DFT results

formula & symmetry & functional & result \\
\hline
WMoO6 & Amm2 & r²SCAN shifted to the HSE06 gap & na(589 nm) 2.49; nb(589 nm) 2.41; refractive index n in the crystallographic c direction at λ = 589 nm 2.23 \\
Ni2CoCl6 & No. 12 & r²SCAN+U+rVV10 shifted to the HSE06 gap & index of refraction at 29° to the a-axis for a wavelength of 589 nm 1.90; n (λ = 589 nm, E at 44° to c) 1.97; nb(589 nm) 1.98 \\
Tl3YAs2O6 & No. 164 & r²SCAN shifted to the HSE06 gap & no(589 nm) 2.25; refractive index n in the crystallographic c direction at λ = 589 nm 2.29 \\
Sr2CdSbP & No. 36 & r²SCAN+rVV10 shifted to the HSE06 gap & na(589 nm) 3.52; nb(589 nm) 3.60; refractive index n in the crystallographic c direction at λ = 589 nm 3.64 \\
BaMgBiI & No. 166 & r²SCAN+rVV10 shifted to the HSE06 gap & no(589 nm) 3.47; refractive index n in the crystallographic c direction at λ = 589 nm 3.05 \\
Bi3O4F & No. 15 & r²SCAN shifted to the HSE06 gap & nb(589 nm) 2.22; index of refraction at 15° to the a-axis for a wavelength of 589 nm 2.25; n (λ = 589 nm, E at 25° to c) 2.30 \\
BaCaAsCl & R3m & r²SCAN+rVV10 shifted to the HSE06 gap & no(589 nm) 2.96; refractive index n in the crystallographic c direction at λ = 589 nm 2.66 \\
RbMgMnBr5 & No. 15 & r²SCAN+U+rVV10 shifted to the HSE06 gap & index of refraction at 6° to the a-axis for a wavelength of 589 nm 1.79; nb(589 nm) 1.80; refractive index at 589 nm nearly normal to the ab plane 1.82 \\
C5H11NO5 & Cc & r²SCAN+rVV10 shifted to the HSE06 gap & nb(589 nm) 1.57; index of refraction at 20° to the a-axis for a wavelength of 589 nm 1.58; n (λ = 589 nm, E at 43° to c) 1.60 \\
Li3AlMo2O6(AsO4)2 & P-1 & r²SCAN shifted to the HSE06 gap & index of refraction at 29° to the a-axis for a wavelength of 589 nm 1.89; n (λ = 589 nm, E at 36° to c) 2.06; 589 nm refractive index along an indicatrix axis inclined at 40° to b 2.10 \\
Rb3K2IO6 & No. 12 & r²SCAN shifted to the HSE06 gap & index of refraction at 4° to the a-axis for a wavelength of 589 nm 1.71; nb(589 nm) 1.72; refractive index at 589 nm nearly normal to the ab plane 1.73 \\
GeAt2 & R-3m & r²SCAN+rVV10 shifted to the HSE06 gap & no(589 nm) 3.81; refractive index n in the crystallographic c direction at λ = 589 nm 3.52 \\
K3Mn2Br5Cl2 & No. 139 & r²SCAN+U+rVV10 shifted to the HSE06 gap & no(589 nm) 1.81; refractive index n in the crystallographic c direction at λ = 589 nm 1.78 \\
Cs2CaCdI6 & No. 164 & r²SCAN+rVV10 shifted to the HSE06 gap & no(589 nm) 2.03; refractive index n in the crystallographic c direction at λ = 589 nm 2.00 \\
ZnAu2F12 & No. 15 & r²SCAN shifted to the HSE06 gap & nb(589 nm) 1.87; n (λ = 589 nm, E at 5° to c) 1.87; refractive index nearly perpendicular to (100) at a wavelength of 589 nm 1.89 \\
Rb4SmTm3Se8 & No. 166 & r²SCAN+rVV10 shifted to the HSE06 gap & no(589 nm) 2.46; refractive index n in the crystallographic c direction at λ = 589 nm 2.31 \\
Cs3RhO3 & No. 63 & r²SCAN+rVV10 shifted to the HSE06 gap & na(589 nm) 2.06; nb(589 nm) 2.02; refractive index n in the crystallographic c direction at λ = 589 nm 1.91 \\
K2NaHgF6 & No. 14 & r²SCAN shifted to the HSE06 gap & index of refraction at 10° to the a-axis for a wavelength of 589 nm 1.51; nb(589 nm) 1.64; n (λ = 589 nm, E at 25° to c) 1.77 \\
RaPt2S4 & No. 11 & r²SCAN shifted to the HSE06 gap & refractive index at 589 nm normal to the ab plane 2.91; nb(589 nm) 3.15; na(589 nm) 3.40 \\
CaGa2SiO6 & No. 15 & r²SCAN shifted to the HSE06 gap & index of refraction for 589 nm light polarized perpendicular to the bc-plane 1.69; nb(589 nm) 1.70; refractive index n in the crystallographic c direction at λ = 589 nm 1.76 \\
BaMg2F7 & No. 65 & r²SCAN shifted to the HSE06 gap & na(589 nm) 2.13; nb(589 nm) 2.81; refractive index n in the crystallographic c direction at λ = 589 nm 1.19 \\
Cs2PuS3 & No. 11 & r²SCAN+rVV10 shifted to the HSE06 gap & n (λ = 589 nm, E at 31° to c) 2.24; index of refraction at 36° to the a-axis for a wavelength of 589 nm 2.66; nb(589 nm) 2.78 \\
sodium tetrasulfide (NaS2) & No. 122 & r²SCAN shifted to the HSE06 gap & no(589 nm) 2.31; refractive index n in the crystallographic c direction at λ = 589 nm 2.04 \\
CsBiZnTe3 & No. 63 & r²SCAN+rVV10 shifted to the HSE06 gap & na(589 nm) 4.03; nb(589 nm) 3.32; refractive index n in the crystallographic c direction at λ = 589 nm 3.54 \\
Ag2Bi2Al2S3Cl8 & No. 190 & r²SCAN+rVV10 shifted to the HSE06 gap & no(589 nm) 2.25; refractive index n in the crystallographic c direction at λ = 589 nm 2.12 \\
Gd2ICl5 & No. 6 & r²SCAN+rVV10 shifted to the HSE06 gap & refractive index nearly perpendicular to (100) at a wavelength of 589 nm 1.97; n (λ = 589 nm, E at 7° to c) 2.03; nb(589 nm) 2.06 \\
Ba2SrFe2O6 & No. 139 & r²SCAN+U shifted to the HSE06 gap & no(589 nm) 2.16; refractive index n in the crystallographic c direction at λ = 589 nm 2.07 \\
LiInMo3O8 & P3m1 & r²SCAN+U shifted to the HSE06 gap & no(589 nm) 3.05; refractive index n in the crystallographic c direction at λ = 589 nm 2.33 \\
CoI2·2H2O & P-1 & r²SCAN+U+rVV10 shifted to the HSE06 gap & 589 nm refractive index along an indicatrix axis inclined at 24° to b 1.86; n (λ = 589 nm, E at 49° to c) 2.03; index of refraction at 19° to the a-axis for a wavelength of 589 nm 2.04 \\
RhSi3P3 & No. 4 & r²SCAN shifted to the HSE06 gap & refractive index nearly perpendicular to (100) at a wavelength of 589 nm 4.52; nb(589 nm) 4.65; n (λ = 589 nm, E at 10° to c) 4.80 \\
Rb2TaBr4F2 & No. 12 & r²SCAN+rVV10 shifted to the HSE06 gap & index of refraction at 8° to the a-axis for a wavelength of 589 nm 1.69; nb(589 nm) 1.86; refractive index at 589 nm nearly normal to the ab plane 1.87 \\
Sr8AuAs5 & No. 82 & r²SCAN+rVV10 shifted to the HSE06 gap & no(589 nm) 3.89; refractive index n in the crystallographic c direction at λ = 589 nm 3.96 \\